First-principles data

trigonal ordered Rb₁.₅K₀.₅NaBi (P3m1), at 300 K by r2SCAN+rVV10 → intragrain lattice thermal conductivity along a for a grain size of 100 nm 0.70 W m-1 K-1, κ_L along b in a single 100 nm grain 0.70 W m-1 K-1, grain-interior phonon thermal conductivity parallel to c at 100 nm grain size 0.46 W m-1 K-1
hexagonal AlZnGd₃S₇ (P6₃), at 600 K by r²SCAN → intragrain lattice thermal conductivity along a for a grain size of 100 nm 0.64 W m-1 K-1, κ_L along b in a single 100 nm grain 0.64 W m-1 K-1, grain-interior phonon thermal conductivity parallel to c at 100 nm grain size 0.98 W m-1 K-1
monoclinic BeMgS₂ (Cm), at 300 K by r²SCAN → intragrain lattice thermal conductivity along a for a grain size of 100 nm 9.0 W m-1 K-1, κ_L along b in a single 100 nm grain 16 W m-1 K-1, grain-interior phonon thermal conductivity parallel to c at 100 nm grain size 10 W m-1 K-1
tetragonal Tb₄Na₅Si₄O₁₆F (I4̄), at 300 K by r²SCAN → intragrain lattice thermal conductivity along a for a grain size of 100 nm 1.3 W m-1 K-1, κ_L along b in a single 100 nm grain 1.3 W m-1 K-1, grain-interior phonon thermal conductivity parallel to c at 100 nm grain size 1.7 W m-1 K-1
In2CrTe4 (P-3m1), at 300 K by r2SCAN+rVV10 (remark: metallic, and in good metals electrons carry most of the heat; the lattice part leaves out scattering by electrons, so may be too high) → intragrain lattice thermal conductivity along a for a grain size of 100 nm 3.1 W m-1 K-1, κ_L along b in a single 100 nm grain 3.1 W m-1 K-1, grain-interior phonon thermal conductivity parallel to c at 100 nm grain size 0.51 W m-1 K-1
BaNiMo2O8 (R-3), at 600 K by r2SCAN+U → intragrain lattice thermal conductivity along a for a grain size of 100 nm 1.1 W m-1 K-1, κ_L along b in a single 100 nm grain 1.1 W m-1 K-1, grain-interior phonon thermal conductivity parallel to c at 100 nm grain size 0.81 W m-1 K-1
orthorhombic Mn₂AcSr₃O₈ (Amm2), at 300 K by r2SCAN+U (remark: metallic, and in good metals electrons carry most of the heat; the lattice part leaves out scattering by electrons, so may be too high) → intragrain lattice thermal conductivity along a for a grain size of 100 nm 3.5 W m-1 K-1, κ_L along b in a single 100 nm grain 3.6 W m-1 K-1, grain-interior phonon thermal conductivity parallel to c at 100 nm grain size 2.5 W m-1 K-1
triclinic PdY₆Br₁₀ (P1̄), at 600 K by r2SCAN+rVV10 → intragrain lattice thermal conductivity along a for a grain size of 100 nm 0.51 W m-1 K-1, κ_L along b in a single 100 nm grain 0.46 W m-1 K-1, grain-interior phonon thermal conductivity parallel to c at 100 nm grain size 0.43 W m-1 K-1
BiScIrO6 (P-31c), at 300 K by r²SCAN → intragrain lattice thermal conductivity along a for a grain size of 100 nm 2.0 W m-1 K-1, κ_L along b in a single 100 nm grain 2.0 W m-1 K-1, grain-interior phonon thermal conductivity parallel to c at 100 nm grain size 1.9 W m-1 K-1
triclinic AgCa₂F₆ (P1̄), at 300 K by r²SCAN → intragrain lattice thermal conductivity along a for a grain size of 100 nm 2.3 W m-1 K-1, κ_L along b in a single 100 nm grain 2.4 W m-1 K-1, grain-interior phonon thermal conductivity parallel to c at 100 nm grain size 2.7 W m-1 K-1
tetragonal Ca₂Sb (I4/mmm), at 600 K by r2SCAN+rVV10 → intragrain lattice thermal conductivity along a for a grain size of 100 nm 1.7 W m-1 K-1, κ_L along b in a single 100 nm grain 1.7 W m-1 K-1, grain-interior phonon thermal conductivity parallel to c at 100 nm grain size 1.1 W m-1 K-1
rhombohedral CoZnF₆ (R3̄), at 300 K by r2SCAN+U → intragrain lattice thermal conductivity along a for a grain size of 100 nm 3.8 W m-1 K-1, κ_L along b in a single 100 nm grain 3.8 W m-1 K-1, grain-interior phonon thermal conductivity parallel to c at 100 nm grain size 5.0 W m-1 K-1